r2SCAN+rVV10 predicts that monoclinic C7H7MnN7O (Cc) has a Bader partial charge averaged over Mn sites of 1.56 e, a Bader partial charge averaged over C sites of 0.28 e, a Bader partial charge averaged over O sites of -1.21 e, a Bader partial charge averaged over N sites of -0.42 e and a Bader partial charge averaged over H sites of 0.09 e.

PBEsol + spin-orbit coupling predicts that YRhSn (P-62m) has an unscreened plasma frequency of 3.2 eV, a root-mean-square Fermi velocity of 0.36 ×10⁶ m/s, a logarithmic average phonon frequency ω_log of 8.6 meV, a λ-weighted rms phonon frequency √⟨ω²⟩ of 13 meV, a λ⟨ω²⟩ of 93 meV² and an energy below which phonons contribute 50% of the EPC constant λ of 11 meV.

HSE06 predicts that substitutional N at the SiO2/Si(110) interface, Si site, abrupt interface model (impurity sheet density 1.59×10¹⁴ cm⁻²) (remark: another sort of site lies lower; an idealized interface; this method failed its lab check) has a segregation energy from bulk Si of -2.28 eV and a dopant-induced potential step at the SiO2/Si interface (positive when SiO2 bands rise relative to Si) of -0.16 eV.

r2SCAN with HSE06 band edges gives a N-for-Se substitution (NSe) in tetragonal Al3 As2 Cu1 Se2 (P-4m2) (under the most favorable growth conditions for the defect) (remark: further charges may be stable) an energy of defect formation with the Fermi level at the gap centre of 2.36 eV.

r2SCAN predicts that W2Cr3Fe (R-3m) (remark: metallic, and in good metals electrons carry most of the heat) has a K/μ of 2.68, a longitudinal speed of sound of 5.74 km/s, a transverse acoustic velocity of 2.87 km/s, a vm of 3.22 km/s, a Debye temperature TD of 409 K and a minimum lattice thermal conductivity κ_min of 1.2 W/m·K.

r2SCAN+rVV10 with HSE06 band edges predicts that Pd vacancy in LaPdBi (F-43m) (in the growth that favours it most) has a formation energy E_f of the defect with charge 0 for a Fermi level at the top of the valence band of 0.23 eV.

HSE06 gives tetragonal Ca3 Os1 Sc2 (P4/mmm) (remark: without LO-TO splitting) a highest Γ-point phonon frequency of 312 1/cm.

r2SCAN gives tetragonal La4 Mg1 Y3 (P4/mmm) an abs. cross section per particle volume (small sphere in water, 400–700 nm) of 18 μm²/μm³ and an abs. cross section per particle volume (small sphere in water, 700–1350 nm) of 4.9 μm²/μm³.